Calculated properties

- K₄Sn₄As₂SbP (space group Cm): GGA-PBEsol mean electron effective mass 0.12 m_e
- glassy cobalt-zirconium (90 at.% Co and 10 at.% Zr): r²SCAN (remark: a learned potential made the glass) harmonic heat capacity (500 K) 0.390 J/(g K), harmonic heat capacity (600 K) 0.394 J/(g K)
- Mg₂GaPN₄ (space group Pmn2₁), (001)-plane biaxial strain: -1.6%: r²SCAN lowest optical phonon at the zone centre (negative if imaginary) 156.5 cm⁻¹, mean electronic relative permittivity 4.317, long-wavelength refractive index (mean over directions) 2.078
- Zr₃Te₄ (space group C2/m): r2SCAN+rVV10 volume 27.2 Å³/atom